First-principles data

Calculations on InSn2I5 in I4/mcm, #140 with GLLB-SC yield a calculated E_g (GLLB-SC) of 2.24 eV.